Computed values

Crystal  Space group  Method  Result
La6Sb5As  #12  r2SCAN+rVV10  mean Bader charge on lanthanum atoms 1.61 e; mean Bader charge on antimony atoms -1.59 e; mean Bader charge on arsenic atoms -1.71 e
La6CoAg2N  #14  DFT (r2SCAN)  mean Bader charge on lanthanum atoms 1.12 e; mean Bader charge on cobalt atoms -1.55 e; mean Bader charge on silver atoms -1.67 e; mean Bader charge on nitrogen atoms -1.82 e
La2Sc2Si2C  #139  DFT (r2SCAN)  mean Bader charge on lanthanum atoms 1.48 e; mean Bader charge on scandium atoms 1.61 e; mean Bader charge on silicon atoms -2.04 e; mean Bader charge on carbon atoms -2.11 e
CsHIF7  #2  DFT (r2SCAN)  mean Bader charge on cesium atoms 0.96 e; mean Bader charge on hydrogen atoms 0.74 e; mean Bader charge on iodine atoms 3.19 e; mean Bader charge on fluorine atoms -0.70 e
C14H14N2O4S  #2  r2SCAN+rVV10  mean Bader charge on carbon atoms 0.03 e; mean Bader charge on hydrogen atoms 0.10 e; mean Bader charge on oxygen atoms -0.94 e; mean Bader charge on nitrogen atoms -0.58 e; mean Bader charge on sulfur atoms 3.15 e
Ca2FeGaO5  Pnma  r2SCAN+U  mean Bader charge on calcium atoms 1.59 e; mean Bader charge on iron atoms 1.88 e; mean Bader charge on gallium atoms 1.88 e; mean Bader charge on oxygen atoms -1.39 e
CdPaPuO6  #102  r2SCAN+U  mean Bader charge on cadmium atoms 1.39 e; mean Bader charge on protactinium atoms 2.99 e; mean Bader charge on plutonium atoms 2.66 e; mean Bader charge on oxygen atoms -1.17 e
NiPdPtCu  P4mm  DFT (r2SCAN)  mean Bader charge on nickel atoms 0.41 e; mean Bader charge on palladium atoms -0.27 e; mean Bader charge on platinum atoms -0.43 e; mean Bader charge on copper atoms 0.30 e
Zr2FeRu5B2  P4/mbm  DFT (r2SCAN)  mean Bader charge on zirconium atoms 1.70 e; mean Bader charge on iron atoms 0.40 e; mean Bader charge on ruthenium atoms -0.61 e; mean Bader charge on boron atoms -0.38 e
Cs2RbCeCl6  Fm-3m  r2SCAN+U  mean Bader charge on cesium atoms 0.92 e; mean Bader charge on rubidium atoms 0.85 e; mean Bader charge on cerium atoms 2.08 e; mean Bader charge on chlorine atoms -0.80 e
Sc3BrCl7  #8  r2SCAN+rVV10  mean Bader charge on scandium atoms 1.88 e; mean Bader charge on bromine atoms -0.68 e; mean Bader charge on chlorine atoms -0.71 e
Y2IrAuAl4  Amm2  DFT (r2SCAN)  mean Bader charge on yttrium atoms 1.66 e; mean Bader charge on iridium atoms -4.34 e; mean Bader charge on gold atoms -3.42 e; mean Bader charge on aluminum atoms 1.11 e
La4Ni3Pb4  #146  DFT (r2SCAN)  mean Bader charge on lanthanum atoms 1.27 e; mean Bader charge on nickel atoms -0.69 e; mean Bader charge on lead atoms -0.75 e
CaLuCuSe3  #63  DFT (r2SCAN)  mean Bader charge on calcium atoms 1.53 e; mean Bader charge on lutetium atoms 1.90 e; mean Bader charge on copper atoms 0.27 e; mean Bader charge on selenium atoms -1.24 e
VSeCl  C2/m  r2SCAN+rVV10  mean Bader charge on vanadium atoms 1.45 e; mean Bader charge on selenium atoms -0.78 e; mean Bader charge on chlorine atoms -0.67 e
CaMgSnAs2  #36  r2SCAN+rVV10  mean Bader charge on calcium atoms 1.45 e; mean Bader charge on magnesium atoms 1.60 e; mean Bader charge on tin atoms 0.40 e; mean Bader charge on arsenic atoms -1.73 e